{"compound": "Tl4O4Cl2IBr", "space_group": "Fmm2", "method": "SevenNet-0+D3(BJ) (machine-learned potential)", "volume of the conventional unit cell [Å³]": 1158, "number of formula units Z": 4}
{"compound": "WPb2", "space_group": "P6_222", "method": "DFT (PBE)", "volume of the conventional unit cell [Å³]": 203.4, "number of formula units Z": 3}
{"compound": "Cd2Hg2ZnTe5", "space_group": "R3m", "method": "PET-OMat-S (machine-learned potential)", "volume of the conventional unit cell (hexagonal axes) [Å³]": 1057, "number of formula units Z": 3}
{"compound": "Ge5S2Se3", "space_group": "I4/mmm", "method": "HSE06 hybrid DFT", "volume of the conventional unit cell (20 atoms) [Å³]": 432.0, "volume per atom [Å³]": 21.60}
{"compound": "NaGe3O", "space_group": "R-3m", "method": "r²SCAN+rVV10", "volume of the conventional unit cell (hexagonal axes) [Å³]": 567.9, "number of atoms in the cell": 30}
{"compound": "Hg2TlF", "space_group": "Pmmn", "method": "r²SCAN+rVV10", "volume of the conventional unit cell (8 atoms) [Å³]": 198.1, "volume per atom [Å³]": 24.76}
{"compound": "SrIn4Sn", "space_group": "P6/mmm", "method": "r2SCAN meta-GGA", "volume of the conventional unit cell (6 atoms) [Å³]": 167.0}
{"compound": "ThO2", "space_group": "P4_2/mnm", "method": "r2SCAN meta-GGA", "volume of the conventional unit cell (Z = 2) [Å³]": 103.8}
{"compound": "Cu2ZnGeS2Te2", "space_group": "P1", "method": "DFT (PBEsol)", "volume of the conventional unit cell [Å³]": 176.8, "number of atoms in the cell": 8}
{"compound": "Ba2SnTe5", "space_group": "Cm", "method": "r2SCAN meta-GGA", "volume of the conventional unit cell (Z = 2) [Å³]": 631.8, "volume per atom [Å³]": 39.49}
{"compound": "Li2BaSiS4", "space_group": "I-42m", "method": "DFT (PBEsol)", "volume of the conventional unit cell (16 atoms) [Å³]": 340.0}
{"compound": "NbNi3", "space_group": "Pm-3m", "method": "DFT (PBE)", "volume of the conventional unit cell [Å³]": 49.98, "number of formula units Z": 1}